NaO (sodium oxide) (space group P6$_{3}$/mmc) was studied in SevenNet-0 (machine-learned potential), where its cell volume equals 102.9 Å³ and its number of atoms in the cell equals 8.